DFT results

Formula  Space group  Theory  Bulk modulus [GPa]
YSc4S6  No. 63  r²SCAN  89
Pb2ZnTeF4  No. 31  r²SCAN  46
Ag4ZnGa7  P-3m1  r²SCAN  80
Ba6PdPtAu2  No. 146  r²SCAN  24
LaPdGa2Al  I-4m2  r²SCAN  95
CsNaTe  No. 129  r²SCAN+rVV10  18
CaNiCN  P4/nmm  r²SCAN  155
VRuRh4  No. 65  r²SCAN  280